{"formula": "MgHgZnTe₃", "sg": "No. 156", "xc": "GGA-PBEsol", "harmonic average of the effective mass of holes over crystal directions [m_0]": 0.114, "GH [GPa]": 14.88, "modulus of elasticity (Hill average) [GPa]": 39.91, "c11 [GPa]": 64.77, "c12 [GPa]": 30.29}
{"formula": "CdHgS₂", "sg": "No. 115", "xc": "LDA", "harmonic average of the effective mass of holes over crystal directions [m_0]": 0.118}
{"formula": "BaF2", "sg": "Fm-3m", "case": "on the lattice of PbF2", "xc": "GGA-PBEsol", "harmonic average of the effective mass of holes over crystal directions [m_0]": 2.823}
{"formula": "NaTlS₂", "sg": "No. 166", "xc": "r2SCAN+rVV10", "harmonic average of the effective mass of holes over crystal directions [m_0]": 0.782}
{"formula": "BaSrNBr", "sg": "No. 10", "xc": "GGA-PBEsol", "remark": "doubtful", "harmonic average of the effective mass of holes over crystal directions [m_0]": 1.489}
{"formula": "TaNb₂AsO₁₀", "sg": "No. 6", "case": "P = 4 GPa", "xc": "GGA-PBEsol", "remark": "doubtful: the gap is so narrow that the bands may be inverted", "harmonic average of the effective mass of holes over crystal directions [m_0]": 1.763}
{"formula": "Lu₂In₂AlGaN₆", "sg": "No. 6", "xc": "PW91", "harmonic average of the effective mass of holes over crystal directions [m_0]": 0.671}
{"formula": "anatase TiO2", "sg": "I41/amd", "case": "-1% biaxial strain in the (001) plane", "xc": "GFN1-xTB (tight binding)", "remark": "doubtful", "harmonic average of the effective mass of holes over crystal directions [m_0]": 1.243, "experimental value": "unstrained TiO2 (anatase, I41/amd): hole mass 0.8 m_e (298 K)"}
{"formula": "B₆P", "sg": "No. 166", "xc": "WC", "harmonic average of the effective mass of holes over crystal directions [m_0]": 0.717}
{"formula": "In3AlO6", "sg": "R3", "case": "+0.8% biaxial strain in the (0001) plane", "xc": "LDA", "harmonic average of the effective mass of holes over crystal directions [m_0]": 2.849}
{"formula": "B₂AlAs₃", "sg": "No. 119", "xc": "GGA-PBEsol", "harmonic average of the effective mass of holes over crystal directions [m_0]": 0.237, "GH [GPa]": 75.12, "modulus of elasticity (Hill average) [GPa]": 183.2, "c11 [GPa]": 222.6, "c12 [GPa]": 28.84}
{"formula": "β-LiAsSe₂", "xc": "r²SCAN", "harmonic average of the effective mass of holes over crystal directions [m_0]": 0.586}
{"formula": "In₂Al₂S₅O", "sg": "No. 5", "case": "uniaxial ε_[100] = +2%, ε⊥ = 0", "xc": "GGA-PBE", "harmonic average of the effective mass of holes over crystal directions [m_0]": 0.438}
{"formula": "BaAl₂TiO₆", "sg": "No. 11", "xc": "GGA-PBEsol", "harmonic average of the effective mass of holes over crystal directions [m_0]": 1.438}
{"formula": "rock salt MgS", "case": "(001) in-plane biaxial strain of +2%", "xc": "RPBE", "harmonic average of the effective mass of holes over crystal directions [m_0]": 0.506, "energy difference ΔE with respect to the unstrained lattice [meV atom⁻¹]": 5.965, "direction-averaged in-plane stress σip (positive for tension) [GPa]": 2.530}
{"formula": "Al₂GaN₃", "sg": "No. 139", "xc": "LDA", "harmonic average of the effective mass of holes over crystal directions [m_0]": 0.728}
{"formula": "Y2TaNbO8", "sg": "C2", "case": "-0.75% biaxial strain in the (100) plane", "xc": "GGA-PBEsol", "harmonic average of the effective mass of holes over crystal directions [m_0]": 1.868, "energy difference ΔE with respect to the unstrained lattice [meV atom⁻¹]": 1.521, "direction-averaged in-plane stress σip (positive for tension) [GPa]": -2.412}
{"formula": "MgBeSe₂", "sg": "No. 156", "xc": "GLLB-SC", "harmonic average of the effective mass of holes over crystal directions [m_0]": 0.624}
{"formula": "K₂PtBr₄", "sg": "No. 123", "xc": "GGA-PBEsol", "remark": "doubtful", "harmonic average of the effective mass of holes over crystal directions [m_0]": 3.350}
{"formula": "rock salt BaS", "sg": "No. 225", "case": "(001) in-plane biaxial strain of +0.5%", "xc": "r2SCAN+D3(BJ)", "harmonic average of the effective mass of holes over crystal directions [m_0]": 0.594, "energy difference ΔE with respect to the unstrained lattice [meV atom⁻¹]": 0.405, "direction-averaged in-plane stress σip (positive for tension) [GPa]": 0.565}
{"formula": "GeSi₄C₅", "sg": "No. 8", "case": "P = 12 GPa", "xc": "GFN1-xTB (tight binding)", "harmonic average of the effective mass of holes over crystal directions [m_0]": 0.708}
{"formula": "LiBiO₃", "sg": "No. 167", "case": "P = 7.5 GPa", "xc": "GGA-PBEsol", "remark": "doubtful", "harmonic average of the effective mass of holes over crystal directions [m_0]": 2.367}
{"formula": "ZnTe", "sg": "No. 216", "case": "ε_biax = -3.6% in the (001) plane, all other strains zero", "xc": "LAK", "harmonic average of the effective mass of holes over crystal directions [m_0]": 0.243, "energy difference ΔE with respect to the unstrained lattice [meV atom⁻¹]": 31.64, "direction-averaged in-plane stress σip (positive for tension) [GPa]": -4.621, "experimental value": "unstrained ZnTe (zincblende, F-43m): hole mass 0.6 m_e"}
{"formula": "FeGa3", "sg": "P42/mnm", "case": "+1.2% biaxial strain in the (001) plane", "xc": "LDA", "harmonic average of the effective mass of holes over crystal directions [m_0]": 1.469}
{"formula": "Mg₂Zn₃O₅", "sg": "No. 8", "xc": "LDA", "remark": "doubtful", "harmonic average of the effective mass of holes over crystal directions [m_0]": 0.741}
{"formula": "Cs₄PdPtC₄", "sg": "No. 164", "case": "(1+1) SL", "xc": "GGA-PBE", "remark": "doubtful", "harmonic average of the effective mass of holes over crystal directions [m_0]": 0.507}
{"formula": "Mg₃Zn₂O₅", "sg": "No. 166", "case": "(0001) in-plane biaxial strain of -4.5%", "xc": "GGA-PBE", "harmonic average of the effective mass of holes over crystal directions [m_0]": 1.122, "energy difference ΔE with respect to the unstrained lattice [meV atom⁻¹]": 46.96, "direction-averaged in-plane stress σip (positive for tension) [GPa]": -18.24}
{"formula": "SnSSe", "case": "free-standing 2D crystal, +2.4% uniaxial strain along the shortest lattice vector", "xc": "GLLB-SC", "harmonic average of the effective mass of holes over crystal directions [m_0]": 0.429}
{"formula": "cassiterite (SnO₂)", "case": "P = 6 GPa", "xc": "GGA-PBE", "harmonic average of the effective mass of holes over crystal directions [m_0]": 1.389}
{"formula": "HfSi₂N₄", "sg": "No. 160", "case": "(11-20) in-plane biaxial strain of -3%", "xc": "GGA-PBEsol", "harmonic average of the effective mass of holes over crystal directions [m_0]": 1.010, "direction-averaged in-plane stress σip (positive for tension) [GPa]": -8.708}
{"formula": "KZnAs", "sg": "No. 187", "xc": "AM05", "harmonic average of the effective mass of holes over crystal directions [m_0]": 0.151}
{"formula": "SrGaSiH", "sg": "No. 156", "xc": "GGA-PBE", "harmonic average of the effective mass of holes over crystal directions [m_0]": 0.499}